Simulation summary

When the oxygen-oxygen pair (OC–OC) in diamond (carbon) is calculated with r²SCAN, the (2+/+) double donor level above the valence band is 0.99 eV, the (+/0) donor level above the valence band is 1.59 eV, the (0/-) acceptor level above the valence band is 3.58 eV and the (-/2-) double acceptor level above the valence band is 4.39 eV.
When triclinic AuIrF$_6$ (P$\bar{1}$, #2) is calculated with r²SCAN, the elastic tensor component C$_{44}$ is 9.3 GPa, the elastic tensor component C$_{55}$ is 27.1 GPa, the elastic tensor component C$_{66}$ is 9.1 GPa, the elastic tensor component C$_{14}$ is -8.8 GPa, the elastic tensor component C$_{15}$ is 6.8 GPa and the elastic tensor component C$_{16}$ is -1.0 GPa.